DFT results

When Si_Sb in InMg2SbN4 in Pmn21 is calculated with r²SCAN with HSE06 band edges, the full width at half maximum of the emission band at 300 K for electron capture at charge 0 is 0.47 eV.
We ran r²SCAN with HSE06 band edges on Zr_Y in YBaKSi2O7 in P21/c and found that its emission bandwidth at 300 K for hole capture by a center of charge 0 is 0.78 eV.
When Sc_La in orthorhombic ScLaO3 in Pnma is calculated with r²SCAN with HSE06 band edges, the full width at half maximum of the emission band at 300 K for electron capture at charge +1 is 0.67 eV.
We ran r²SCAN with HSE06 band edges on a vanadium dopant on a magnesium site in MgCaP2O7 in P-1 (remark: further charges may be stable) and found that its full width at half maximum of the emission band at 300 K for electron capture at charge +1 is 0.81 eV.